Computed values

Within r2SCAN, CaO2 (space group I4/mmm, #139) is found to have a r2SCAN gap without the coupling of 3.63 eV.